DFT results

| Formula | Symmetry | Functional | Result |
|---|---|---|---|
| BeZnCuAg₃Si₂Se₇S | P1, triclinic | DFT-r2SCAN | volume of the unit cell 352.3 Å³; number of formula units Z 1 |
| MoZrHfN₃ | P3m1, trigonal | DFT-r2SCAN | volume of the unit cell 67.40 Å³; number of formula units Z 1; volume per atom 11.23 Å³ |
| Sc2NiSb2 | P-4m2 | DFT-r2SCAN | volume of the unit cell 108.5 Å³; number of atoms in the cell 5; volume per atom 21.69 Å³ |
| C₅H₁₀N₂NiO₈ | P-1, triclinic | DFT (LDA) | volume of the unit cell 443.6 Å³; number of atoms in the cell 52 |